Simulation summary

Q: What does PET-MAD-S 1.6 (machine-learned potential) give for LaAu4Ag2 (space group I4/mmm)?
A: The E_f is -0.47 eV atom⁻¹.

Q: What does r²SCAN+U give for Rb₃MnO₄ (space group C2, No. 5)?
A: The mean atoms-in-molecules (AIM) basin volume for Rb is 27.6 Å3, the mean atoms-in-molecules (AIM) basin volume for Mn is 8.0 Å3 and the mean atoms-in-molecules (AIM) basin volume for O is 18.9 Å3.

Task: estimate the DFT (r2SCAN) result for BaMgAl (space group Pnma).
Answer: barium electric field gradient (V_zz) 8.75 ×10²¹ V/m², electric field gradient asymmetry η at the barium nucleus 0.59, absolute value of the nuclear quadrupole coupling constant of barium 49.9 MHz, highest ν_NQR(Ba) 26.4 MHz, magnesium electric field gradient (V_zz) 0.10 ×10²¹ V/m² and electric field gradient asymmetry η at the magnesium nucleus 0.93

Q: What does r²SCAN+rVV10 give for MgSe₂(100) covered by Ag(100)?
A: The d_min (film–substrate) is 2.65 Å and the interface dipole potential is -0.645 eV.

Q: What does DFT (r2SCAN) give for Sc₅Ag₃ (space group P4/mmm, No. 123)?
A: The N_3d(E_F) of Sc in states/(eV·Sc atom) is 0.76 and the N_4d(E_F) of Ag in states/(eV·Ag atom) is 0.055.

Task: estimate the PET-OMat-S (machine-learned potential) result for RuIr₇ (space group Fm3̄m, No. 225) (remark: without LO-TO splitting).
Answer: ω_max(Γ) 194 1/cm

Task: estimate the hybrid DFT (HSE06) result for LaPt₃B (space group P4mm, No. 99).
Answer: calculated E_g 0.00 eV

Task: estimate the DFT (r2SCAN) result for the HfSiO₄/crystalline Ti₃Ru interface, with 7 interfacial O atoms per nm² (remark: a learned potential made the glass; this method failed its lab check).
Answer: metal gate effective work function 4.031 eV